Simulation summary

triclinic ZnAsSe2S (P-1, triclinic), with the lattice vectors of ZnPSe2S by MACE-MPA-0+D3(BJ) (machine-learned potential) → lowest optical phonon frequency at Γ (imaginary shown as negative) 56.11 cm^-1
triclinic Bi3SbS4Br4 (P1, triclinic), -1.2% isotropic strain within the (100) plane by rVV10 → lowest optical phonon frequency at Γ (imaginary shown as negative) 32.20 cm^-1
tetragonal In4SnS3 (I4/mmm, tetragonal), with the lattice vectors of In4GeS3 by DFT (r2SCAN) → lowest optical phonon frequency at Γ (imaginary shown as negative) 38.03 cm^-1
Ge4SnC3 (P3m1) by MACE-MPA-0 (machine-learned potential) → lowest optical phonon frequency at Γ (imaginary shown as negative) 45.81 cm^-1
trigonal Al6P3AsSb2 (P3m1, trigonal) by DFT (r2SCAN) → lowest optical phonon frequency at Γ (imaginary shown as negative) 41.84 cm^-1, average lattice thermal conductivity at 300 K 30.75 W/m·K, lattice thermal conductivity perpendicular to the c axis at 300 K 39.21 W/m·K, κ_l,avg (300 K, no isotope scattering) 31.13 W/m·K
hexagonal Ba2CuZnAl2 (P-6m2, hexagonal) by DFT-PBEsol → lowest optical phonon frequency at Γ (imaginary shown as negative) 50.29 cm^-1, phonon-limited basal-plane resistivity at 300 K 52.08 μΩ·cm, e-ph coupling constant 0.915, electron MFP at 300 K 2.467 nm
γ-MoC (P-6m2), +3% biaxial strain in the (10-10) plane by DFT-PBEsol → lowest optical phonon frequency at Γ (imaginary shown as negative) 463.7 cm^-1
monoclinic Mg2Sn4Te2SSe3 (Cm, monoclinic) by DFT-PBEsol → lowest optical phonon frequency at Γ (imaginary shown as negative) 32.39 cm^-1
tetragonal Rb2HgGeSe4 (I-42m, tetragonal), -1.5% biaxial strain parallel to (100), zero out-of-plane strain by DFT (r2SCAN) → lowest optical phonon frequency at Γ (imaginary shown as negative) 32.95 cm^-1, mean high-frequency relative permittivity 5.372, static refractive index n(0) averaged over directions 2.318
tetragonal VPd2Au (P4/mmm, tetragonal), +1.5% strain along the [100] axis, no transverse cell relaxation by DFT (r2SCAN) → lowest optical phonon frequency at Γ (imaginary shown as negative) 67.19 cm^-1
monoclinic HfPt2S2Se4 (Cm, monoclinic) by rVV10 → lowest optical phonon frequency at Γ (imaginary shown as negative) 28.66 cm^-1
orthorhombic PdInSb (Fmmm, orthorhombic) by MACE-MPA-0 (machine-learned potential) → lowest optical phonon frequency at Γ (imaginary shown as negative) 36.41 cm^-1
tetragonal SrCaTe6 (P-4, tetragonal) by DFT-PBEsol → lowest optical phonon frequency at Γ (imaginary shown as negative) 26.79 cm^-1
monoclinic Ti4BO (P2/m, monoclinic) by hybrid DFT (HSE06) → lowest optical phonon frequency at Γ (imaginary shown as negative) 191.4 cm^-1
rhombohedral SnHfO3 (R3m, rhombohedral), -4.5% isotropic strain within the (0001) plane by DFT (LDA) → lowest optical phonon frequency at Γ (imaginary shown as negative) 131.5 cm^-1, mean high-frequency relative permittivity 5.979, static refractive index n(0) averaged over directions 2.445, signed birefringence (n_ε − n_ω) -0.043
trigonal Ga4PAs3 (P3m1, trigonal) by DFT (r2SCAN) → lowest optical phonon frequency at Γ (imaginary shown as negative) 53.34 cm^-1, average lattice thermal conductivity at 300 K 34.30 W/m·K, lattice thermal conductivity perpendicular to the c axis at 300 K 36.96 W/m·K, κ_l,avg (300 K, no isotope scattering) 35.12 W/m·K